First-principles data

| Compound | Symmetry | Functional | Result |
|---|---|---|---|
| rhombohedral MgGa₁₂Al₆ | R3̄ | r²SCAN | field gradient Vzz (Mg) -0.01 ×10²¹ V/m²; field gradient Vzz (Al) 0.44 ×10²¹ V/m²; field gradient's asymmetry (Al) 0.40; quadrupole coupling size (Al) 1.56 MHz; highest NQR line (Al) 0.454 MHz |
| Cs3Cd2MnF9 | P-3m1 | r2SCAN+U | electron density of states mass 0.47 m_e; effective density of conduction states at 300 K 8.2e+18 per cm³; distance to the next conduction band of its spin 1.55 eV; hole mass 2.9 m_e; hole density of states mass 4.3 m_e; effective density of valence states at 300 K 2.2e+20 per cm³ |
| tetragonal SrCa₂Pd₂ | P4/mbm | GGA-PBEsol | elastic constant C44 24.67 GPa; Poisson's ratio (Hill average) 0.309; longitudinal speed of sound in a polycrystal 3.697 km/s; transverse speed of sound in a polycrystal 1.943 km/s; elastic Debye temperature 219.2 K |
| monoclinic Er₂CuB₄O₁₀ | P2₁/c | r2SCAN+U | electrons per atom (filled shells, Er 5d) 1.2; band centre from the valence band top (filled shells, Er 5d) -3.41 eV; electrons per atom (filled shells, Cu 3d) 9.2; band centre from the valence band top (filled shells, Cu 3d) -3.43 eV; electrons per atom (filled shells, B 2p) 1.0; band centre from the valence band top (filled shells, B 2p) -5.79 eV |